Simulation summary

Ir7Mn2 (P-31m)
functional: r²SCAN
remark: not the ground state
density of states within about 0.2 eV of the Fermi energy: 0.780 states/eV per atom
spin polarisation near the Fermi level: 23.11 %
largest local spin magnetic moment μ_spin: 3.402 μ_B

Ti3FeRh2 (P4/mmm), (110) surface, 4.1 Å film
functional: r²SCAN
remark: doubtful
density of states within about 0.2 eV of the Fermi energy: 0.745 states/eV per atom

TiFeNiAl (F-43m), +4.5% biaxial strain in the (001) plane
functional: mBEEF
density of states within about 0.2 eV of the Fermi energy: 0.378 states/eV per atom
average electron speed at the Fermi level: 3.389 10⁵ m/s
spin polarisation near the Fermi level: 74.31 %
largest local spin magnetic moment μ_spin: 1.218 μ_B
energy difference ΔE with respect to the unstrained lattice: 38.11 meV per atom
mean biaxial stress (tension positive): 11.00 GPa

AlScSi (No. 139), with the lattice vectors of ScAlGe
functional: r2SCAN+rVV10
density of states within about 0.2 eV of the Fermi energy: 0.406 states/eV per atom

Al3CoTi2 (No. 65)
functional: SOGGA11
density of states within about 0.2 eV of the Fermi energy: 0.958 states/eV per atom
spin polarisation near the Fermi level: -19.24 %
largest local spin magnetic moment μ_spin: 0.886 μ_B

As2Ba2NiZn (No. 187)
functional: HSE
density of states within about 0.2 eV of the Fermi energy: 0.492 states/eV per atom

LaGaAsBi (C2221)
functional: v2-sregTM
density of states within about 0.2 eV of the Fermi energy: 0.077 states/eV per atom

SnTaTi2 (No. 131), (001) plane strained biaxially by -2%
functional: r2SCAN+SOC
density of states within about 0.2 eV of the Fermi energy: 1.469 states/eV per atom
energy difference ΔE with respect to the unstrained lattice: 13.14 meV per atom
mean biaxial stress (tension positive): -6.046 GPa

S (elemental sulfur) (No. 221)
functional: GGA-PBEsol
density of states within about 0.2 eV of the Fermi energy: 0.442 states/eV per atom

NiAuSn6 (R-3), (10-10) surface, 9.2 Å film
functional: r2SCAN+rVV10
density of states within about 0.2 eV of the Fermi energy: 0.399 states/eV per atom

HfYZr2 (No. 65)
functional: GGA-PBEsol
density of states within about 0.2 eV of the Fermi energy: 1.446 states/eV per atom
average electron speed at the Fermi level: 3.926 10⁵ m/s
VRH shear modulus G: 35.70 GPa
polycrystalline Young's modulus (Hill): 93.40 GPa
orientationally averaged unscreened plasma frequency: 5.553 eV
mean ρ0 × λ over crystal directions: 7.094 10⁻¹⁶ Ω m²

FMnSe (No. 156)
functional: HSE
density of states within about 0.2 eV of the Fermi energy: 0.202 states/eV per atom
spin polarisation near the Fermi level: 99.85 %
largest local spin magnetic moment μ_spin: 4.179 μ_B

Al5CuIrTi (No. 156)
functional: MVS
density of states within about 0.2 eV of the Fermi energy: 0.369 states/eV per atom

Ag4BNi2Ti2 (No. 139), with the lattice vectors of Ti2Rh4Ni2B
functional: HSE
density of states within about 0.2 eV of the Fermi energy: 0.336 states/eV per atom
spin polarisation near the Fermi level: 24.96 %
largest local spin magnetic moment μ_spin: 1.369 μ_B

Pt2ScSi2 (No. 139)
functional: r²SCAN
density of states within about 0.2 eV of the Fermi energy: 0.574 states/eV per atom

Bi4Cd2GeSi (No. 82), P = 3 GPa
functional: DFT-LDA
density of states within about 0.2 eV of the Fermi energy: 0.049 states/eV per atom